DFT results

compound  space group  theory  result
F3FrZn  #221  r2SCAN  average Bader charge of Fr 0.94 e; average Bader charge of Zn 1.51 e; average Bader charge of F -0.82 e
MgPd14Rh  #38  r2SCAN  average Bader charge of Mg 1.62 e; average Bader charge of Rh -0.15 e; average Bader charge of Pd -0.11 e
Cu2Zn3Zr3  #189  r2SCAN  average Bader charge of Zr 1.46 e; average Bader charge of Cu -1.18 e; average Bader charge of Zn -0.67 e
Ir2LaTaTi  #119  r2SCAN  average Bader charge of La 1.50 e; average Bader charge of Ti 1.39 e; average Bader charge of Ta 1.14 e; average Bader charge of Ir -2.02 e
BaCuPdSn2  #129  r2SCAN  average Bader charge of Ba 1.26 e; average Bader charge of Pd -0.90 e; average Bader charge of Cu -0.31 e; average Bader charge of Sn -0.03 e
AgCa4Cu3  #25  r2SCAN  average Bader charge of Ca 1.31 e; average Bader charge of Cu -1.27 e; average Bader charge of Ag -1.44 e
Li6Mg3Zn  P21/m  r2SCAN  average Bader charge of Li 0.83 e; average Bader charge of Mg -0.95 e; average Bader charge of Zn -2.15 e
lanthanum scandate  #167  r2SCAN  average Bader charge of La 2.12 e; average Bader charge of Sc 2.07 e; average Bader charge of O -1.40 e
silver thioarsenate  #31  r2SCAN  average Bader charge of Ag 0.46 e; average Bader charge of As 1.16 e; average Bader charge of S -0.64 e
BiPd15Sc4  #123  r2SCAN  average Bader charge of Sc 1.67 e; average Bader charge of Pd -0.49 e; average Bader charge of Bi 0.70 e
KHF  C2/m  r²SCAN+rVV10  average Bader charge of K 0.87 e; average Bader charge of H -0.01 e; average Bader charge of F -0.87 e
FeO24P6Sb2Ti3  #146  r²SCAN+U  average Bader charge of Fe 1.54 e; average Bader charge of Ti 2.29 e; average Bader charge of Sb 2.08 e; average Bader charge of P 3.89 e; average Bader charge of O -1.50 e
BiK2Tl  #57  r²SCAN+rVV10  average Bader charge of K 0.73 e; average Bader charge of Tl -0.26 e; average Bader charge of Bi -1.21 e
GeMg3N4Sr  #8  r2SCAN  average Bader charge of Sr 1.49 e; average Bader charge of Mg 1.68 e; average Bader charge of Ge 1.88 e; average Bader charge of N -2.10 e
Al2As3Fr3  #11  r²SCAN+rVV10  average Bader charge of Fr 0.71 e; average Bader charge of Al 1.98 e; average Bader charge of As -2.03 e
NiSi3Y  #107  r2SCAN  average Bader charge of Y 1.72 e; average Bader charge of Ni -0.99 e; average Bader charge of Si -0.24 e
Co6FeGa  #187  r2SCAN  average Bader charge of Fe 0.29 e; average Bader charge of Co -0.07 e; average Bader charge of Ga 0.10 e
Zr6MnIr5  Cmmm  r2SCAN  average Bader charge of Zr 1.61 e; average Bader charge of Mn -0.36 e; average Bader charge of Ir -1.86 e
BPd4  #15  r2SCAN  average Bader charge of Pd -0.11 e; average Bader charge of B 0.43 e
B3CoMo  #63  r2SCAN  average Bader charge of Mo 1.07 e; average Bader charge of Co 0.26 e; average Bader charge of B -0.44 e
InMnS3Sc  #63  r2SCAN  average Bader charge of Mn 1.12 e; average Bader charge of Sc 1.86 e; average Bader charge of In 0.72 e; average Bader charge of S -1.23 e
BiRhSbO6  P-31c  r2SCAN  average Bader charge of Bi 2.13 e; average Bader charge of Rh 1.62 e; average Bader charge of Sb 3.01 e; average Bader charge of O -1.13 e
UAuSn  P63/mmc  r2SCAN  average Bader charge of U 1.46 e; average Bader charge of Au -1.14 e; average Bader charge of Sn -0.33 e
BaBi(CO3)2  C2/c  r2SCAN  average Bader charge of Ba 1.67 e; average Bader charge of Bi 1.41 e; average Bader charge of C 2.32 e; average Bader charge of O -1.29 e